Calculated properties

vanadyl difluoride (P1) by r2SCAN+U → second-order elastic constant C$_{11}$ 76.0 GPa, second-order elastic constant C$_{12}$ -29.1 GPa, second-order elastic constant C$_{13}$ 24.8 GPa, second-order elastic constant C$_{22}$ 79.5 GPa, second-order elastic constant C$_{23}$ 26.8 GPa, second-order elastic constant C$_{33}$ 130 GPa
Cr5Se8 (C2/m) by r2SCAN → second-order elastic constant C$_{44}$ 39.6 GPa, second-order elastic constant C$_{55}$ 34.8 GPa, second-order elastic constant C$_{66}$ 35.7 GPa, second-order elastic constant C$_{15}$ 0.7 GPa, second-order elastic constant C$_{25}$ -4.3 GPa, second-order elastic constant C$_{35}$ 6.3 GPa
C$_{20}$H$_{36}$N$_4$O$_{10}$ (P$\bar{1}$) by r2SCAN+rVV10 → second-order elastic constant C$_{45}$ -3.1 GPa, second-order elastic constant C$_{46}$ -2.4 GPa, second-order elastic constant C$_{56}$ 10.3 GPa
GdRuO$_4$ (P$\bar{1}$) by r2SCAN → second-order elastic constant C$_{45}$ -8.3 GPa, second-order elastic constant C$_{46}$ -3.7 GPa, second-order elastic constant C$_{56}$ -11.9 GPa
MgAg3Au2 (Cmmm) by r2SCAN → second-order elastic constant C$_{11}$ 130 GPa, second-order elastic constant C$_{12}$ 101 GPa, second-order elastic constant C$_{13}$ 92.9 GPa, second-order elastic constant C$_{22}$ 133 GPa, second-order elastic constant C$_{23}$ 94.4 GPa, second-order elastic constant C$_{33}$ 135 GPa
BaCuCr$_2$O$_8$ (P$\bar{1}$) by r2SCAN → second-order elastic constant C$_{11}$ 132 GPa, second-order elastic constant C$_{12}$ 33.9 GPa, second-order elastic constant C$_{13}$ 41.5 GPa, second-order elastic constant C$_{22}$ 85.4 GPa, second-order elastic constant C$_{23}$ 32.7 GPa, second-order elastic constant C$_{33}$ 61.8 GPa
Nd$_3$Ag$_4$Sn$_4$ (Immm) by r2SCAN → second-order elastic constant C$_{44}$ 37.7 GPa, second-order elastic constant C$_{55}$ 39.7 GPa, second-order elastic constant C$_{66}$ 58.1 GPa
Zr3PdAl3Ge2 (P-62m) by r2SCAN → second-order elastic constant C$_{11}$ 164 GPa, second-order elastic constant C$_{12}$ 114 GPa, second-order elastic constant C$_{13}$ 104 GPa, second-order elastic constant C$_{33}$ 210 GPa, second-order elastic constant C$_{44}$ 86.6 GPa
vivianite (Fe$_3$(PO$_4$)$_2$·8H$_2$O) by r2SCAN+U+rVV10 → second-order elastic constant C$_{44}$ 27.7 GPa, second-order elastic constant C$_{55}$ 42.7 GPa, second-order elastic constant C$_{66}$ 18.9 GPa, second-order elastic constant C$_{15}$ 10.4 GPa, second-order elastic constant C$_{25}$ -0.1 GPa, second-order elastic constant C$_{35}$ 2.8 GPa
Ti2CoSi2 (C2/m) by r2SCAN → second-order elastic constant C$_{46}$ -6.1 GPa
VCo$_6$Al$_5$ (Cmmm) by r2SCAN → second-order elastic constant C$_{11}$ 366 GPa, second-order elastic constant C$_{12}$ 64.4 GPa, second-order elastic constant C$_{13}$ 113 GPa, second-order elastic constant C$_{22}$ 365 GPa, second-order elastic constant C$_{23}$ 109 GPa, second-order elastic constant C$_{33}$ 351 GPa
Ge$_2$SeS$_3$ (Cm) by r2SCAN+rVV10 → second-order elastic constant C$_{44}$ 1.8 GPa, second-order elastic constant C$_{55}$ 3.8 GPa, second-order elastic constant C$_{66}$ 2.4 GPa, second-order elastic constant C$_{15}$ -3.9 GPa, second-order elastic constant C$_{25}$ 2.9 GPa, second-order elastic constant C$_{35}$ 4.0 GPa